Simulation summary

SnCdS3 (space group No. 160) | LDA | volume of the conventional unit cell (hexagonal axes, 15 atoms): 308.2 Å³
Cu2HgSiO4 (space group Pmn21) | GGA-PBEsol | cell volume V: 190.6 Å³ | number of atoms in the cell: 16 | volume per atom: 11.91 Å³
ZrCs2PCl (space group No. 187) | r²SCAN | conventional cell volume: 204.3 Å³ | number of formula units Z: 1
NiSi (space group No. 59) | PET-OMat-S (machine-learned potential) | cell volume: 46.27 Å³ | number of formula units Z: 2
NiRh (space group No. 123) | LDA | cell volume (Z = 1): 23.50 Å³
SnSe2 (space group No. 166) | HSE06+D3(BJ) | cell volume V (hexagonal axes, 9 atoms): 225.6 Å³ | volume per atom: 25.06 Å³
RhPbBi (space group Fmmm) | r²SCAN | conventional cell volume: 545.3 Å³ | number of atoms in the cell: 24
NaAlI4 (space group I-4) | r²SCAN+rVV10 | conventional cell volume (12 atoms): 522.1 Å³
marcasite-type OsP2 | RPBE | volume of the unit cell: 90.78 Å³ | number of formula units Z: 2
Cu3Ru3Sc2C2 (space group No. 115) | PET-OMat-S (machine-learned potential) | volume of the unit cell (10 atoms): 130.9 Å³
Pb7Si3 (space group No. 160) | HISS | cell volume (hexagonal axes, 30 atoms): 1010 Å³
SnSeS (space group P4/mbm) | SevenNet-l3i5 (machine-learned potential) | unit-cell volume: 297.6 Å³ | number of atoms in the cell: 12
fluorite-type LuH2 | B3LYP | unit cell volume (Z = 4): 129.4 Å³
SrPt2Ga3 (space group P6/mmm) | mBEEF | unit cell volume: 111.6 Å³ | number of atoms in the cell: 6
PdFeOCl3 (space group No. 11) | HSE | volume of the conventional unit cell (Z = 2): 280.4 Å³
NbSSe (space group No. 160) | GFN1-xTB (tight binding) | volume of the unit cell (hexagonal axes, Z = 3): 147.8 Å³
AgCaF4 (space group No. 140) | r²SCAN+SOC | unit-cell volume (Z = 4): 329.0 Å³
ZrMg3Se4 (space group No. 166) | r²SCAN+rVV10 | unit-cell volume (hexagonal axes, 24 atoms): 482.9 Å³
FeNbTa (space group No. 69) | r²SCAN | conventional cell volume (24 atoms): 372.2 Å³ | volume per atom: 15.51 Å³
α-V2O5 | r²SCAN+D3(BJ) (remark: doubtful: it relaxed to a cell whose proportions differ from the given one's by over 8%) | unit-cell volume: 172.7 Å³ | number of atoms in the cell: 14
ZnHgCdSe3 (space group No. 44) | MACE-MPA-0 (machine-learned potential) | unit cell volume (Z = 2): 337.9 Å³ | volume per atom: 28.16 Å³
WVSi4 (space group No. 65) | PET-OMat-S (machine-learned potential) | unit-cell volume (Z = 2): 160.1 Å³ | volume per atom: 13.34 Å³
Ga2In2TeSe5 (space group No. 8) | PET-OMat-S+D3(BJ) (machine-learned potential) | unit cell volume: 532.3 Å³ | number of atoms in the cell: 20 | volume per atom: 26.61 Å³
In2Au4Ba3 (space group No. 12) | r²SCAN | cell volume V (18 atoms): 531.6 Å³